DFT results

Task: estimate the GGA-PBE result for the Hf-Nb-Zr-Zn compound Hf2NbZr3Zn6 in No. 35.
Answer: cell volume 437.6 Å³ and number of formula units Z 2

Q: What does r²SCAN give for SnCo3Mo3GeSi2 in No. 6?
A: The cell volume (Z = 1) is 145.3 Å³.

Task: estimate the r²SCAN+rVV10 result for the cadmium zirconium iodide CdZrI6 in No. 162.
Answer: cell volume (Z = 1) 315.7 Å³

Q: What does r²SCAN give for Ru3Fe6HfY2B6 in No. 166?
A: The cell volume (hexagonal axes) is 627.5 Å³ and the number of formula units Z is 3.

Task: estimate the SevenNet-0 (machine-learned potential) result for the scandium aluminum nitride Sc5AlN6 in No. 12.
Answer: cell volume 264.3 Å³ and number of formula units Z 2

Q: What does GGA-PBEsol give for FeCoB2 in Pmn21?
A: The cell volume (Z = 2) is 61.03 Å³.

Q: What does r²SCAN give for the Rh-Ga-Al compound Rh3Ga2Al2 in No. 166?
A: The cell volume (hexagonal axes) is 308.5 Å³ and the number of formula units Z is 3.

Q: What does r²SCAN give for the strontium iridium boride Sr3Ir8B6 in No. 69?
A: The cell volume (68 atoms) is 962.9 Å³.

Task: estimate the DFT-LDA result for the molybdenum ruthenium silicide MoRu3Si2 in No. 123.
Answer: cell volume (6 atoms) 76.40 Å³

Task: estimate the r²SCAN result for Ni6SiGa in No. 123.
Answer: cell volume 85.90 Å³, number of atoms in the cell 8 and volume per atom 10.74 Å³

Q: What does SevenNet-l3i5 (machine-learned potential) give for Ta4GeAlC2 in No. 187?
A: The cell volume is 116.0 Å³, the number of atoms in the cell is 8 and the volume per atom is 14.50 Å³.

Q: What does r²SCAN give for niccolite (NiAs)?
A: The cell volume (4 atoms) is 56.36 Å³.

Task: estimate the GGA-PBEsol result for galena (PbS) in No. 225.
Answer: cell volume (8 atoms) 206.2 Å³

Q: What does r²SCAN+rVV10 give for PtS2 in P21/c?
A: The cell volume (Z = 2) is 117.0 Å³.

Q: What does GFN1-xTB (tight binding) give for GeSi2N4 in No. 122?
A: The cell volume (Z = 4) is 305.4 Å³.

Q: What does HSE give for the Hf-Pd compound HfPd in No. 129?
A: The cell volume (Z = 2) is 73.33 Å³.

Q: What does HSE give for ZnTi2N MAX phase?
A: The cell volume (8 atoms) is 103.9 Å³.

Task: estimate the GGA-PBEsol result for CuLaSTe in No. 14.
Answer: cell volume (Z = 4) 361.6 Å³ and volume per atom 22.60 Å³

Q: What does HSE give for MnTa2O6 in P42/mnm?
A: The cell volume (18 atoms) is 212.4 Å³ and the volume per atom is 11.80 Å³.

Task: estimate the HSE06+D3 result for monoclinic InSe.
Answer: cell volume 199.2 Å³ and number of atoms in the cell 8

Task: estimate the SevenNet-l3i5 (machine-learned potential) result for SnZrO3 in P4mm.
Answer: cell volume 75.34 Å³ and number of atoms in the cell 5

Q: What does GGA-PBEsol give for AlInSO2 in No. 1?
A: The cell volume is 161.9 Å³, the number of atoms in the cell is 10 and the volume per atom is 16.19 Å³.

Task: estimate the r²SCAN+rVV10 result for the manganese palladium iodide MnPdI in No. 160.
Answer: cell volume (hexagonal axes) 196.6 Å³ and number of atoms in the cell 9

Task: estimate the r²SCAN+rVV10 result for SO3 in No. 40.
Answer: cell volume (16 atoms) 201.0 Å³